DFT results

Calculations on B2 ruthenium aluminide with r2SCAN yield a total magnetic moment of 0.00 μB/formula unit. With r2SCAN, we obtain for LuMnSiO₅ (C2/c, no. 15) a magnetic moment of 0.00 μB/formula unit. With WC, we obtain for Fe₃Pt₂Pd₅ (P4/mmm, no. 123) (remark: another spin order may be lower) a magnetic moment of 10.79 μB per formula unit. With PBEsol, we obtain for Mn3Pd7 (C2/m) (remark: not the ground state) a magnetic moment of 13.31 μB/formula unit. With HSE06, we obtain for Ba3CaFe2O9 (P-3m1) a magnetic moment of 0.00 μB per formula unit. Calculations on BaIn₂P₂ (P6₃/mmc, no. 194) with r2SCAN yield a magnetic moment of 0.00 μB per formula unit. Calculations on Cu2MnS3 (C2/m) with r2SCAN yield a total magnetic moment per formula unit of 3.02 μB. Calculations on Li₂Hg₃S₄ (Cm, no. 8) with r²SCAN+rVV10 yield a magnetic moment of 0.00 μB/formula unit. Calculations on ZrTa₂SnC₂ (R-3m, no. 166) with PBEsol yield a magnetic moment of 0.00 μB per formula unit. With PBEsol, we obtain for Fe₃NiAs₂ (Pmn2₁, no. 31) (remark: another spin order may be lower) a total magnetic moment per formula unit of 4.00 μB. Calculations on CaFeV(P₂O₇)₂ (P1, no. 1) with r²SCAN+U yield a magnetic moment per formula unit of 3.00 μB. Calculations on CuAuO2 (C2/m) with r2SCAN yield a net magnetic moment of 0.30 μB/formula unit. With r2SCAN, we obtain for NaCl-type plutonium monophosphide a total magnetic moment of 4.99 μB/formula unit. With r2SCAN, we obtain for Fe₃Pt₄Al (Pmmm, no. 47) a total magnetization per formula unit of 10.67 μ_B. Calculations on scandium oxide (Sc₂O₃) (R-3c, no. 167) with r2SCAN yield a total spin moment per formula unit of 0.00 μB. With vdW-DF3-opt2, we obtain for LiBa₂Cu (P6₃/mmc, no. 194) a magnetic moment per formula unit of 0.00 μB.